Calculated properties

Formula, Space group, Theory, Reflectance at a wavelength of 450 nm [%], Reflectance at a wavelength of 550 nm [%], Reflectance at a wavelength of 633 nm [%], Reflectance at a wavelength of 650 nm [%]
AgBaPdSn2, P4/nmm, DFT-r2SCAN, 35, 61, 64, 64
Ba2Rh2Zn3, C2/m, DFT-r2SCAN, 51, 54, 54, 54
Ag3CaGa2, Cmmm, DFT-r2SCAN, 60, 59, 64, 64
CuRh2V, Pmmn, DFT-r2SCAN, 70, 67, 65, 65
AuY2Zn, P4/mmm, DFT-r2SCAN, 43, 43, 48, 49
Au4GaHf, Cmmm, DFT-r2SCAN, 54, 52, 49, 49
LaAu6Al, P4/mmm, DFT-r2SCAN, 54, 60, 66, 67
In3N2Y7, Cmmm, DFT-r2SCAN, 51, 49, 52, 52
Sr2Ga5Sn, Cmcm, DFT-r2SCAN, 60, 57, 55, 55
YRh2Ga3, P6/mmm, DFT-r2SCAN, 38, 43, 42, 46
IrNi3Si2, Pmc21, DFT-r2SCAN, 47, 48, 50, 51
La2Rh4Ge3, Cmce, DFT-r2SCAN, 49, 52, 50, 50
Y2MgIn, Fm-3m, DFT-r2SCAN, 55, 53, 56, 55
Mn2RhCu, Pmm2, DFT-r2SCAN, 55, 57, 57, 58
Ag2Au8Ga, C2/m, DFT-r2SCAN, 49, 72, 83, 84
ordered LaPd2Sb0.5As1.5, P-4m2, DFT-r2SCAN, 45, 46, 44, 44